* Nb2CAs MAX phase: AM05 (remark: the same as without the splitting, since it is a metal in AM05) highest phonon at Γ with LO-TO splitting 633 cm⁻¹